DFT results

Calculations on quartz (silica) [P3$_{2}$21, No. 154] with r2SCAN yield a unit cell volume of 113.6 Å³ and a number of formula units Z of 3. Calculations on Y2IrSe [R-3m] with r2SCAN yield a unit cell volume (hexagonal axes, 12 atoms) of 288.6 Å³. With r2SCAN, we obtain for RbPaNpO$_{6}$ [Imma, No. 74] a unit cell volume (Z = 4) of 701.3 Å³ and a volume per atom of 19.48 Å³. With PBE+D3, we obtain for PbSiC$_{2}$ [P-4m2, No. 115] a unit cell volume of 55.59 Å³ and a number of atoms in the cell of 4. Calculations on GaLuO$_{3}$ [R3, No. 146] with r2SCAN yield a unit cell volume (hexagonal axes, 30 atoms) of 356.5 Å³. Calculations on Zn$_{3}$MoN$_{4}$ [Pmn2$_{1}$, No. 31] with HSE06 yield a unit cell volume of 195.0 Å³ and a number of atoms in the cell of 16. Calculations on FeTe [P63/mmc] with SevenNet-0 (machine-learned potential) yield a unit cell volume of 73.18 Å³ and a number of formula units Z of 2. Calculations on MgCu$_{8}$Ga$_{3}$ [P3m1, No. 156] with r2SCAN yield a unit cell volume (12 atoms) of 158.3 Å³. With r2SCAN, we obtain for YRhGe3 [P2/m] a unit cell volume of 192.9 Å³ and a number of formula units Z of 2. Calculations on RhPt$_{2}$ [I4$_{1}$/amd, No. 141] with r2SCAN yield a unit cell volume (24 atoms) of 354.4 Å³ and a volume per atom of 14.77 Å³. Calculations on Mo$_{36}$N$_{19}$ [Cm, No. 8] with r2SCAN yield a unit cell volume (Z = 2) of 1302 Å³. Calculations on Ca$_{2}$Ga$_{4}$SO$_{7}$ [R3m, No. 160] with r2SCAN yield a unit cell volume (hexagonal axes, Z = 3) of 521.5 Å³. Calculations on Li$_{2}$PbP$_{2}$O$_{7}$ [R32, No. 155] with r2SCAN yield a unit cell volume (hexagonal axes) of 520.2 Å³ and a number of atoms in the cell of 36. With r2SCAN, we obtain for ordered Cs$_{0.25}$Rb$_{0.75}$NaSe$_{0.5}$Te$_{0.5}$ [I4mm, No. 107] a unit cell volume of 839.7 Å³ and a number of atoms in the cell of 24. Calculations on Sc$_{3}$OsC$_{4}$ [Immm, No. 71] with PBEsol yield a unit cell volume of 180.3 Å³, a number of formula units Z of 2 and a volume per atom of 11.27 Å³. Calculations on Nb2O5 [Pbam] with r2SCAN yield a unit cell volume (Z = 2) of 240.6 Å³.